DFT results

Compound; Symmetry; Method; Result
2H-GaS; -; a model fitted to full electron-phonon transport (PBEsol, on bands fitted to HSE06's); best power factor with electrons, as a mean over directions, by a model fitted to full matrix elements 18 μW/(cm K²)
Rb3BiO4; #13; r²SCAN; "density 5.64 g/cm³; energy above competing phases 44 meV/atom; cohesive energy 3.34 eV/atom"